Computed values

rhombohedral Sr2RhSi (R3m)
functional: r2SCAN+rVV10
elastic modulus c11: 66.7 GPa
elastic modulus c12: 41.9 GPa
elastic modulus c13: 10.4 GPa
elastic modulus c33: 47.3 GPa
elastic modulus c44: 3.9 GPa
elastic modulus c14: 1.7 GPa

SnVO(PO4) (P-1)
functional: r2SCAN+U
elastic modulus c24: 4.8 GPa
elastic modulus c25: 6.0 GPa
elastic modulus c26: -9.3 GPa
elastic modulus c34: 14.1 GPa
elastic modulus c35: -8.5 GPa
elastic modulus c36: 14.5 GPa

monoclinic La3Ru2Si4 (C2/m)
functional: r²SCAN
elastic modulus c11: 138 GPa
elastic modulus c12: 82.5 GPa
elastic modulus c13: 58.8 GPa
elastic modulus c22: 136 GPa
elastic modulus c23: 57.6 GPa
elastic modulus c33: 194 GPa

LaMg3As3 (R-3)
functional: r2SCAN+rVV10
elastic modulus c15: -6.0 GPa